GeSi2 in P3m1 (+1.2% uniaxial strain along [0001]) was studied in PBEsol on HSE06 bands with spin–orbit coupling, where its hole mobility along the stress direction at 300 K equals 748.0 cm2/V·s.